According to r²SCAN shifted to the HSE06 gap, BeGeAsP (No. 9) has a calculated onset above band gap of 1.21 eV, an onset of direct absorption at 10 per μm of 2.84 eV, a direct absorption at 589 nm of 0.037 per μm and an efficiency of an ideal solar cell 0.5 μm thick by direct absorption of 6.1 %. According to r²SCAN+rVV10 shifted to the HSE06 gap, Ag₂SiSe₃ (No. 36) has a calculated onset above band gap of 0.38 eV, an onset of direct absorption at 10 per μm of 2.53 eV, a direct absorption at 589 nm of 3.2 per μm and an efficiency of an ideal solar cell 0.5 μm thick by direct absorption of 19.2 %. According to r²SCAN shifted to the HSE06 gap, La4O3Br4 (Pmm2) has a calculated onset above band gap of 0.43 eV, an onset of direct absorption at 10 per μm of 1.76 eV, a direct absorption at 589 nm of 32 per μm and an efficiency of an ideal solar cell 0.5 μm thick by direct absorption of 20.1 %. At the r²SCAN shifted to the HSE06 gap level, Ba₂EuV₂O₈ (No. 166) shows a calculated onset above band gap of 0.00 eV, an onset of direct absorption at 10 per μm of 2.07 eV, a direct absorption at 589 nm of 12 per μm and an efficiency of an ideal solar cell 0.5 μm thick by direct absorption of 18.3 %. According to r²SCAN+U shifted to the HSE06 gap, MgTi₂O₄ (No. 1) has a calculated onset above band gap of 0.37 eV, an onset of direct absorption at 10 per μm of 2.41 eV, a direct absorption at 589 nm of 0.40 per μm and an efficiency of an ideal solar cell 0.5 μm thick by direct absorption of 16.1 %. At the r²SCAN+rVV10 shifted to the HSE06 gap level, RbMg₂Cd₂Sb₃ (No. 47) shows a calculated onset above band gap of 0.21 eV, an onset of direct absorption at 10 per μm of 2.06 eV, a direct absorption at 589 nm of 12 per μm and an efficiency of an ideal solar cell 0.5 μm thick by direct absorption of 21.2 %. At the r²SCAN shifted to the HSE06 gap level, Ca2Mg2PuN4 (C2/m) shows a calculated onset above band gap of 0.17 eV, an onset of direct absorption at 10 per μm of 2.09 eV, a direct absorption at 589 nm of 10 per μm and an efficiency of an ideal solar cell 0.5 μm thick by direct absorption of 26.1 %. According to r²SCAN+rVV10 shifted to the HSE06 gap, Na₃Mn₂Se₄ (No. 15) has a calculated onset above band gap of 0.03 eV, an onset of direct absorption at 10 per μm of 0.80 eV, a direct absorption at 589 nm of 13 per μm and an efficiency of an ideal solar cell 0.5 μm thick by direct absorption of 24.2 %.